First-principles data

Q: What does HSE06 give for O9SrV4 (space group P4/n)?
A: The mean free path above which phonons carry half of the heat at 300 K (Boltzmann transport, HSE06) is 49.2 nm and the relative weight of the four-phonon channel in the scattering of phonons that carry heat, from HSE06-based Boltzmann transport at 300 K is 6.2 %.